Simulation summary

| compound | space group | functional | result |
|---|---|---|---|
| cubic rhenium trioxide | - | r²SCAN | NN Re–O separation 1.87 Å |
| LaAg₆Zn₆ | Immm | r²SCAN | nearest-neighbour spacing d(Zn–Zn) 2.56 Å; NN Ag–Zn separation 2.69 Å; nearest-neighbour spacing d(Ag–Ag) 2.75 Å; NN La–Ag separation 3.22 Å |
| BaSr2Y2Cu2PtO10 | Cm | r²SCAN | NN Cu–O separation 1.91 Å; NN Pt–O separation 1.99 Å; NN Y–O separation 2.22 Å; NN Sr–O separation 2.40 Å; NN Ba–O separation 2.46 Å |
| Cs₂SnS₄ | C2/m | r²SCAN+rVV10 | nearest-neighbour spacing d(S–S) 2.08 Å; NN Sn–S separation 2.32 Å; NN Cs–S separation 3.44 Å |
| C₁₃H₁₂AgN₃O₃ | P1̄ | r²SCAN+rVV10 | NN N–H separation 1.03 Å; NN C–H separation 1.08 Å; NN C–O separation 1.23 Å; NN C–N separation 1.34 Å; nearest-neighbour spacing d(C–C) 1.38 Å; NN Ag–N separation 2.23 Å |
| ScCrN₂ | R3̄m | r²SCAN | NN Cr–N separation 2.11 Å; NN Sc–N separation 2.20 Å |
| Ti₂Rh₃Zn | P4/mmm | r²SCAN | NN Ti–Rh separation 2.59 Å; NN Rh–Zn separation 2.66 Å |
| C₃₀H₂₄MnN₄O₈ | P1̄ | r²SCAN+rVV10 | NN H–O separation 0.99 Å; NN N–H separation 1.03 Å; NN H–C separation 1.08 Å; NN C–O separation 1.25 Å; NN N–C separation 1.34 Å; nearest-neighbour spacing d(C–C) 1.36 Å |
| Ba₆ZnN₂ | C2/m | r²SCAN+rVV10 | NN Ba–N separation 2.50 Å; NN Ba–Zn separation 3.39 Å |
| NiRuRhIr | R3m | r²SCAN | NN Ni–Ir separation 2.58 Å; NN Ni–Rh separation 2.60 Å; NN Ru–Ir separation 2.65 Å |
| La₃Ga₄Al₂ | C2/m | r²SCAN | nearest-neighbour spacing d(Ga–Ga) 2.50 Å; NN Ga–Al separation 2.51 Å; NN La–Ga separation 3.32 Å |
| YAg₈In₃ | P3m1 | r²SCAN | nearest-neighbour spacing d(Ag–Ag) 2.72 Å; NN Ag–In separation 3.17 Å; NN Y–Ag separation 3.23 Å |
| YCuAg | P2₁/c | r²SCAN | nearest-neighbour spacing d(Cu–Cu) 2.41 Å; NN Cu–Ag separation 2.59 Å; NN Y–Cu separation 2.89 Å |
| V6CrFe | Cmmm | r²SCAN | nearest-neighbour spacing d(V–V) 2.48 Å; NN V–Cr separation 2.50 Å; NN V–Fe separation 2.50 Å |
| C₄H₅ErN₂O₇S | P2₁/c | r²SCAN+rVV10 | NN O–H separation 0.98 Å; NN N–H separation 1.01 Å; NN C–H separation 1.07 Å; NN C–O separation 1.26 Å; NN C–N separation 1.31 Å; nearest-neighbour spacing d(C–C) 1.37 Å |
| TlInCr₂O₈ | C2/m | r²SCAN | NN Cr–O separation 1.60 Å; NN In–O separation 2.13 Å; NN Tl–O separation 2.83 Å |
| C₁₅H₁₄BrN₂O₃V | Pc | r²SCAN+rVV10 | NN C–Br separation 1.90 Å |
| Ti₃Fe₈Pt | P3m1 | r²SCAN | nearest-neighbour spacing d(Fe–Fe) 2.37 Å; NN Ti–Fe separation 2.73 Å; NN Fe–Pt separation 2.76 Å |
| GaH2Cl3 | Cmcm | r²SCAN+rVV10 | nearest-neighbour spacing d(H–H) 0.75 Å; NN Ga–Cl separation 2.13 Å |
| Bi₃TeCl₇ | P3m1 | r²SCAN+rVV10 | NN Bi–Cl separation 2.73 Å; NN Bi–Te separation 3.00 Å |
| Sc₂Ni₃Si₂ | Pbam | r²SCAN | NN Ni–Si separation 2.31 Å; NN Sc–Si separation 2.72 Å |
| Sr2Mg4SnGe3 | P-4m2 | r²SCAN | NN Mg–Ge separation 2.59 Å; NN Mg–Sn separation 2.83 Å; NN Sr–Mg separation 3.50 Å |
| Ta2Mn3Co | R-3m | r²SCAN | NN Mn–Co separation 2.41 Å; NN Ta–Mn separation 2.81 Å |
| C₈H₆Cl₂Cu₂N₄ | P2₁/c | r²SCAN+rVV10 | NN C–H separation 1.08 Å; NN C–N separation 1.33 Å; nearest-neighbour spacing d(C–C) 1.38 Å; NN Cu–N separation 1.92 Å; NN Cu–Cl separation 2.29 Å |
| Cs2RbCmF6 | Fm-3m | r²SCAN | Cm–F nearest-neighbor distance 2.26 Å; NN Rb–F separation 2.66 Å; NN Cs–F separation 3.48 Å |
| LaPdAl₃ | I4mm | r²SCAN | NN Pd–Al separation 2.49 Å; NN La–Al separation 3.23 Å |
| LaMg₈Ag₄ | I4/mmm | r²SCAN | nearest-neighbour spacing d(Ag–Ag) 2.81 Å; NN Mg–Ag separation 2.86 Å; NN La–Mg separation 3.42 Å |
| AlTeS3 | P21/c | r²SCAN+rVV10 | NN Al–S separation 2.20 Å; NN Te–S separation 2.38 Å |
| ordered Rb₀.₅K₁.₅S | P4̄m2 | r²SCAN+rVV10 | NN K–S separation 3.20 Å; NN Rb–S separation 3.26 Å |
| CaCoFeF₆ | P4₂nm | r²SCAN+U | NN Co–F separation 2.02 Å; NN Fe–F separation 2.03 Å; NN Ca–F separation 2.20 Å |
| HfIrZn2 | Pmmn | r²SCAN | NN Ir–Zn separation 2.64 Å; NN Hf–Ir separation 2.71 Å |
| KP₅ | Pmc2₁ | r²SCAN+rVV10 | nearest-neighbour spacing d(P–P) 2.14 Å; NN K–P separation 3.14 Å |